{"formula": "orthorhombic CsDy2Cu3S5", "sg": "Cmcm, No. 63", "xc": "DFT (r2SCAN)", "remark": "4f levels left out", "distance to the convex hull [meV/atom]": 0.0, "density ρ [g/cc]": 5.77}
{"formula": "triclinic K7Ag3O8", "sg": "P1, No. 1", "xc": "DFT (r2SCAN)", "distance to the convex hull [meV/atom]": 0.0, "cohesive energy per atom [eV/atom]": 3.08, "density ρ [g/cc]": 3.56}
{"formula": "trigonal SrTiV2O8", "sg": "P-3m1, No. 164", "xc": "DFT (r2SCAN)", "distance to the convex hull [meV/atom]": 17, "cohesive energy per atom [eV/atom]": 6.16, "density ρ [g/cc]": 3.47}
{"formula": "triclinic BaCa3Si10O6N12", "sg": "P1, No. 1", "xc": "DFT (r2SCAN)", "distance to the convex hull [meV/atom]": 4, "cohesive energy per atom [eV/atom]": 6.03, "density ρ [g/cc]": 3.45}
{"formula": "triclinic Mn3OF8", "sg": "P-1, No. 2", "xc": "r2SCAN+U", "distance to the convex hull [meV/atom]": 55, "density ρ [g/cc]": 3.90}
{"formula": "Fr2ZnSe2", "sg": "Ibam", "xc": "r2SCAN+rVV10", "distance to the convex hull [meV/atom]": 0.0, "density ρ [g/cc]": 6.11, "formation energy with SOC [eV/atom]": -1.203}
{"formula": "orthorhombic Rb2LiCuCl4", "sg": "Fddd, No. 70", "xc": "r2SCAN+rVV10", "distance to the convex hull [meV/atom]": 26, "cohesive energy per atom [eV/atom]": 3.40, "density ρ [g/cc]": 3.07}
{"formula": "orthorhombic NiTaO(PO4)2", "sg": "Pnma, No. 62", "xc": "r2SCAN+U", "distance to the convex hull [meV/atom]": 129, "density ρ [g/cc]": 4.24, "formation energy with SOC [eV/atom]": -2.329}